{"formula": "NaNdSe₂", "sg": "R3̄m, rhombohedral", "xc": "r²SCAN + spin-orbit coupling", "undoped electrical conductivity over relaxation time along the a axis at 900 K [×10¹⁸ per Ω m s]": 5.8e-05, "σ_cc/τ at zero doping and T = 900 K [×10¹⁸ per Ω m s]": 4.5e-05}
{"formula": "Sr₂CeNpP₄", "sg": "P2/m, monoclinic", "xc": "r²SCAN+rVV10", "Ce 5d electron count per atom (filled states)": 2.3, "Ce 4f electron count per atom (filled states)": 1.0, "band center ε_4f − E_VBM of occupied Ce states [eV]": -0.74, "Np 6d electron count per atom (filled states)": 2.5, "Np 5f electron count per atom (filled states)": 3.9, "band center ε_5f − E_VBM of occupied Np states [eV]": -0.94}
{"formula": "oldhamite (calcium sulphide)", "xc": "r²SCAN", "average QTAIM charge of Ca [e]": 1.52, "average QTAIM charge of S [e]": -1.52}
{"formula": "SrZn2As2", "sg": "I4/mmm", "xc": "r²SCAN", "minimum Zn–As interatomic distance [Å]": 2.55, "minimum Sr–As interatomic distance [Å]": 3.36}
{"formula": "IrCu2", "sg": "C2/m", "xc": "r²SCAN", "ε_2^inter(0.5 eV)": 65, "ε_2^inter(0.75 eV)": 63, "ε_2^inter(1 eV)": 52, "ε_2^inter(1.25 eV)": 37, "ε_2^inter(1.5 eV)": 31, "ε_2^inter(2 eV)": 24}
{"formula": "tetragonal YSi₂(001)/monoclinic ZrSe₃(001)", "xc": "r²SCAN+rVV10", "shortest interfacial contact distance [Å]": 2.41, "interface dipole barrier [eV]": -0.40}
{"formula": "MgSnAsP", "sg": "Cc, monoclinic", "case": "free holes", "xc": "r²SCAN + spin-orbit coupling", "thermopower at 300 K for a doping level of 1e+18 cm⁻³ [μV/K]": 452, "thermopower at 300 K for a doping level of 1e+19 cm⁻³ [μV/K]": 269, "thermopower at 300 K for a doping level of 1e+20 cm⁻³ [μV/K]": 136, "thermopower at 300 K for a doping level of 1e+21 cm⁻³ [μV/K]": 58}
{"formula": "La₂BiInO₇", "sg": "Imma, orthorhombic", "case": "at a temperature of 300 K", "xc": "r²SCAN", "frequency at 50% cumulative lattice thermal conductivity [cm^-1]": 45, "frequency at 90% cumulative lattice thermal conductivity [cm^-1]": 125}
{"formula": "TaRhSi", "sg": "P21/m", "xc": "r²SCAN", "L*": 79, "a* (CIELAB colour)": 0.00, "b* (CIELAB color)": 3, "CIE 1976 a,b chroma": 3}
{"formula": "trigonal CaZn₂P₂(0001)/rhombohedral Bi₂Te₃(0001)", "xc": "r²SCAN+rVV10", "interface separation energy [J/m2]": 0.41, "shortest interfacial contact distance [Å]": 2.94}
{"formula": "Pt₂Zn₂Ga", "sg": "P3̄m1, trigonal", "xc": "r²SCAN", "electric field gradient V_zz at Zn [×10²¹ V/m²]": -4.60, "quadrupole asymmetry parameter for zinc": 0.00, "Zn NQCC (absolute value) [MHz]": 13.6, "highest Zn NQR frequency [MHz]": 4.07, "electric field gradient V_zz at Ga [×10²¹ V/m²]": 10.8, "quadrupole asymmetry parameter for gallium": 0.00}
{"formula": "barium pyroborate", "sg": "Immm, orthorhombic", "xc": "r²SCAN", "minimum B–O interatomic distance [Å]": 1.37, "minimum Ba–O interatomic distance [Å]": 2.68}
{"formula": "NiCuGa2", "sg": "Pnma", "xc": "r²SCAN", "Ga 4p electron count per atom (filled states)": 2.3, "DOS-weighted average of E − E_F over occupied Ga 4p states [eV]": -4.30}
{"formula": "RbGd(NH₂)₄", "sg": "C2/c, monoclinic", "xc": "r²SCAN", "spacing between the uppermost valence band and the next one of like spin [eV]": 0.01}
{"formula": "Sr₃Se₂S", "sg": "Immm, orthorhombic", "case": "free holes", "xc": "HSE06 + spin-orbit coupling", "thermopower at 600 K for a doping level of 1e+18 cm⁻³ [μV/K]": 600, "thermopower at 600 K for a doping level of 1e+19 cm⁻³ [μV/K]": 404, "thermopower at 600 K for a doping level of 1e+20 cm⁻³ [μV/K]": 218, "thermopower at 600 K for a doping level of 1e+21 cm⁻³ [μV/K]": 84}
{"formula": "Li3Y2PuTe6", "sg": "C2/m", "xc": "r²SCAN+rVV10", "Y 4d electron count per atom (filled states)": 1.8, "Pu 6d electron count per atom (filled states)": 2.2, "Pu 5f electron count per atom (filled states)": 5.4, "band center ε_5f − E_VBM of occupied Pu states [eV]": -0.70, "Te 5s electron count per atom (filled states)": 1.7, "band center ε_5s − E_VBM of occupied Te states [eV]": -10.53}
{"formula": "NbRhSi", "sg": "F4̄3m, cubic", "xc": "r²SCAN", "remark": "without LO-TO splitting", "ω_max(Γ) [cm^-1]": 291}
{"formula": "tungsten hemiboride", "sg": "I4/mcm, tetragonal", "xc": "r²SCAN", "shear modulus G [GPa]": 171, "modulus of elasticity in tension [GPa]": 442}
{"formula": "KSnAs", "sg": "P6₃mc, hexagonal", "xc": "r²SCAN + spin-orbit coupling", "remark": "The undoped crystal's own electrons and holes change the coefficient by 10 μV/K or more up to 10¹⁸ per cm³ at 900 K, and the second set's often at heavier doping and lower temperature too. Those values hang on the gap, and on giving electrons and holes the same relaxation time. r2SCAN usually makes a gap too narrow. HSE06 gives these bands a gap of 0.87 eV", "undoped electrical conductivity over relaxation time along the a axis at 600 K [×10¹⁸ per Ω m s]": 0.0035, "undoped electrical conductivity over relaxation time along the a axis at 900 K [×10¹⁸ per Ω m s]": 0.070, "σ_cc/τ at zero doping and T = 600 K [×10¹⁸ per Ω m s]": 0.0043, "σ_cc/τ at zero doping and T = 900 K [×10¹⁸ per Ω m s]": 0.090}
{"formula": "MgZn2Te3", "sg": "Cc", "case": "Zn on Mg's site, in the growth that favours it most", "xc": "r²SCAN+rVV10 with HSE06 band edges", "formation energy in the 0 charge state with the Fermi level at the valence band maximum [eV]": -0.04}
{"formula": "ScTi₂Ru", "sg": "Immm, orthorhombic", "xc": "r²SCAN", "Sc 3d electron count per atom (filled states)": 1.8, "DOS-weighted average of E − E_F over occupied Sc 3d states [eV]": -1.75, "Ti 3d electron count per atom (filled states)": 2.9, "DOS-weighted average of E − E_F over occupied Ti 3d states [eV]": -1.49, "Ru 4d electron count per atom (filled states)": 7.5, "DOS-weighted average of E − E_F over occupied Ru 4d states [eV]": -2.68}
{"formula": "TaV2C2", "sg": "R-3m", "xc": "GGA-PBEsol", "average DOS within approximately ±0.2 eV of the Fermi level [states/eV per atom]": 0.521, "Hill-averaged shear modulus G_H [GPa]": 140.7, "Hill-averaged Young's modulus [GPa]": 356.5, "C11 [GPa]": 497.6, "C12 [GPa]": 114.3, "C13 [GPa]": 155.5}
{"formula": "Hf₂RhIrAs₂", "sg": "Pm, monoclinic", "xc": "r²SCAN shifted to the HSE06 gap", "theoretical blueshift of the absorption onset from the bandgap [eV]": 0.04, "optical absorption edge at 10 μm⁻¹ (direct transitions only) [eV]": 2.08, "direct contribution to the absorption coefficient at 589 nm [per μm]": 10, "ideal solar cell efficiency for a 0.5 μm thick absorber with direct absorption only [%]": 16.8}
{"formula": "Mg₂ZnS₃", "sg": "Cc, monoclinic", "case": "Mg antisite on the Zn site, defect formation energy minimized over growth conditions", "xc": "r²SCAN with HSE06 band edges", "formation energy in the +2 charge state with the Fermi level at the valence band maximum [eV]": 0.77, "formation energy in the 0 charge state with the Fermi level at the valence band maximum [eV]": 0.01}